Simulation summary

Calculations on free holes in β-HfNBr with HSE06 + spin-orbit coupling yield a Seebeck coefficient at 600 K and a carrier concentration of 1e+18 cm⁻³ of 598 uV/K, a Seebeck coefficient at 600 K and a carrier concentration of 1e+19 cm⁻³ of 400 uV/K, a Seebeck coefficient at 600 K and a carrier concentration of 1e+20 cm⁻³ of 209 uV/K and a Seebeck coefficient at 600 K and a carrier concentration of 1e+21 cm⁻³ of 64 uV/K.